{"compound": "lead carbonate", "space_group": "#59", "method": "r2SCAN+rVV10", "remark": "doubtful", "directional harmonic mean hole mass ⟨1/m_h*⟩⁻¹ [mₑ]": 2.820}
{"compound": "BiSbV2O8", "space_group": "#3", "system": "(100) biaxial strain, ε = +1.5%", "method": "DFT-r2SCAN", "V/N [Å³/atom]": 16.6}
{"compound": "CoVAsO6", "space_group": "#163", "method": "r2SCAN+U", "energy above the convex hull [meV/atom]": 72, "theoretical density [g/cm3]": 5.17}
{"compound": "La2Rh2Pd", "space_group": "#71", "method": "DFT-r2SCAN", "electronic density of states at the Fermi level N(E_F) [per eV per atom]": 0.34}
{"compound": "β-SiB3(100) on cubic SrSe(100)", "method": "r2SCAN+rVV10 with HSE06 band edges", "valence band offset of SiB3 with respect to SrSe [eV]": 1.10, "conduction band offset of SiB3 with respect to SrSe [eV]": 0.348}
{"compound": "ScInAl2N4", "space_group": "#82", "method": "DFT (LDA)", "effective mass of electrons [mₑ]": 0.34}
{"compound": "Ca5Au4Mg", "space_group": "P4/mmm", "method": "SevenNet-0 (machine-learned potential)", "V/N [Å³/atom]": 25.7}
{"compound": "Sr2CuZn4Ga3", "space_group": "#115", "method": "DFT-r2SCAN", "K_0 [GPa]": 62}
{"compound": "Ba2NbF8", "space_group": "#8", "method": "r2SCAN and HSE06", "elastic constant C11 [GPa]": 96.1, "elastic constant C12 [GPa]": 45.5, "elastic constant C13 [GPa]": 42.1, "elastic constant C22 [GPa]": 54.5, "elastic constant C23 [GPa]": 42.1, "elastic constant C33 [GPa]": 128}
{"compound": "potassium germyl", "space_group": "#160", "method": "PET-OMAD-S (machine-learned potential)", "V/N [Å³/atom]": 16.7}
{"compound": "CsTlNpF6", "space_group": "P312", "method": "r2SCAN+U", "n(Cs 5p) per atom summed over filled states": 6.0, "VBM-referenced center of mass of the occupied Cs 5p partial DOS [eV]": -6.71, "n(Tl 6s) per atom summed over filled states": 1.9, "VBM-referenced center of mass of the occupied Tl 6s partial DOS [eV]": -2.95, "n(Tl 6p) per atom summed over filled states": 0.3, "VBM-referenced center of mass of the occupied Tl 6p partial DOS [eV]": -3.98}
{"compound": "YNi3Zn9", "space_group": "#12", "method": "DFT-r2SCAN", "reflectance at 450 nm [%]": 57, "reflectance at 550 nm [%]": 58, "reflectance at 633 nm [%]": 59, "reflectance at 650 nm [%]": 59}
{"compound": "HfZr3O8", "space_group": "#121", "system": "Cr dopant on a Hf site (CrHf)", "method": "r2SCAN with HSE06 band edges", "number of singly occupied orbitals in the +2 charge state": 0.00, "number of singly occupied orbitals in the +1 charge state": 1, "number of singly occupied orbitals in the 0 charge state": 2, "number of singly occupied orbitals in the -1 charge state": 3, "number of singly occupied orbitals in the -2 charge state": 4, "number of singly occupied orbitals in the -4 charge state": 2}
{"compound": "Li4BiRhO6", "space_group": "C2", "method": "DFT-r2SCAN", "phonon cutoff frequency [cm⁻¹]": 639, "maximum ω_LO(Γ) [cm⁻¹]": 639, "phonon band centre [cm⁻¹]": 339, "Debye temperature from the mean lattice vibrational frequency [K]": 650, "widest gap in the phonon density of states [cm⁻¹]": 0, "ZPVE [meV/atom]": 63.0}
{"compound": "VNi4Cu3", "space_group": "#139", "method": "DFT-r2SCAN", "shear modulus [GPa]": 78.6, "E-modulus [GPa]": 209, "Poisson's ratio σ": 0.33, "theoretical density [g/cm3]": 8.95, "B [GPa]": 203, "A^U": 1.4}
{"compound": "Ga2BiAs", "space_group": "P-4m2", "method": "r2SCAN+rVV10", "EFG V_zz (Ga) [×10²¹ V/m²]": 0.28, "EFG asymmetry parameter η at the Ga site": 0.24, "magnitude of e²qQ/h at the Ga site [MHz]": 1.14, "Ga NQR frequency ν_NQR (highest line) [MHz]": 0.575, "EFG V_zz (Bi) [×10²¹ V/m²]": 7.28, "EFG asymmetry parameter η at the Bi site": 0.00}
{"compound": "Hf2NbAg", "space_group": "#123", "method": "DFT-r2SCAN", "magnitude of e²qQ/h at the Nb site [MHz]": 83.1, "Nb NQR frequency ν_NQR (highest line) [MHz]": 13.8, "EFG V_zz (Ag) [×10²¹ V/m²]": -9.49, "EFG asymmetry parameter η at the Ag site": 0.00}
{"compound": "AgIn2AsS2", "space_group": "#9", "method": "DFT-HSE06", "theoretical bandgap [eV]": 0.91}
{"compound": "Rb2PdH6", "space_group": "#225", "method": "PET-OMAD-S (machine-learned potential)", "frequency of the lowest Γ-point optical mode (negative values denote imaginary frequencies) [cm⁻¹]": 74.42}
{"compound": "ZnAt2", "space_group": "#137", "method": "r2SCAN+D3(BJ)", "remark": "doubtful", "directional harmonic mean hole mass ⟨1/m_h*⟩⁻¹ [mₑ]": 0.473}
{"compound": "CsNpO4", "space_group": "#123", "method": "DFT-r2SCAN", "average QTAIM atomic volume of Cs [Å³]": 36.1, "average QTAIM atomic volume of Np [Å³]": 13.4, "average QTAIM atomic volume of O [Å³]": 16.2}
{"compound": "C14H16MnN2O6", "space_group": "#14", "method": "r2SCAN+rVV10", "NN H–O separation [Å]": 0.98, "NN H–C separation [Å]": 1.08, "NN C–O separation [Å]": 1.26, "NN N–C separation [Å]": 1.33, "d_NN(C–C) [Å]": 1.39, "NN Mn–O separation [Å]": 2.15}
{"compound": "InSbSe", "space_group": "Pm", "method": "HSE06+SOC", "intrinsic carrier concentration n_i at T = 900 K [cm⁻³]": 1.5e+16}
{"compound": "LiVO2F2", "space_group": "P21/c", "method": "DFT-r2SCAN", "electron m* (∥ b) [mₑ]": 1.6, "electron effective mass along a direction 2° from [001] [mₑ]": 14, "m_e* (2° from a*) [mₑ]": 23}
{"compound": "Hg2GeSe4", "space_group": "#82", "method": "r2SCAN and r2SCAN+rVV10", "remark": "signs depend on the cell's orientation", "electro-optic coefficient r63 [pm/V]": -11.0, "electro-optic coefficient r41 [pm/V]": -6.99, "electro-optic coefficient r51 [pm/V]": 1.94, "electro-optic coefficient r13 [pm/V]": 0.91}
{"compound": "Fm-3m BaSe(100) on Fm-3m PbS(100)", "method": "r2SCAN+rVV10", "work of separation [J/m^2]": 0.484, "shortest interatomic distance across the interface [Å]": 3.20, "interfacial dipole shift [eV]": -0.668}
{"compound": "V2(OH)2BrCl", "space_group": "#156", "method": "r2SCAN+U+rVV10 shifted to the HSE06 gap", "photon energy at which the direct absorption coefficient reaches 1 μm⁻¹ [eV]": 4.07, "theoretical excess of the optical onset over the energy gap [eV]": 0.31, "photon energy at which the direct absorption coefficient reaches 10 μm⁻¹ [eV]": 5.44, "absorption coefficient at 589 nm from direct transitions [per μm]": 0.00, "theoretical maximum power conversion efficiency of a 0.5 μm thick solar cell from direct absorption [%]": 0.0}
{"compound": "NbPd5Zn", "space_group": "#123", "method": "DFT-r2SCAN", "ρλ along the worst axis [×10⁻¹⁶ Ω m²]": 40.3}
{"compound": "Pt5CdSb", "space_group": "#123", "method": "DFT-r2SCAN", "N(E_F) with SOC [per eV per atom]": 0.40}
{"compound": "LaAuBi2", "space_group": "#129", "method": "r2SCAN+rVV10", "average Bader charge of La [e]": 1.50, "average Bader charge of Au [e]": -0.71, "average Bader charge of Bi [e]": -0.39}
{"compound": "Ba2NiP", "space_group": "Imm2", "method": "r2SCAN+rVV10", "formation energy per atom [eV/atom]": -0.67}
{"compound": "Fe4TeSe3", "space_group": "#38", "method": "r2SCAN+rVV10", "exfoliation energy [meV/Å²]": 19.7, "energy of exfoliation [meV/atom]": 76, "vacuum level shift ΔE_vac across the layer [eV]": 0.24, "single-layer thickness (outermost atoms, center to center) [Å]": 3.14}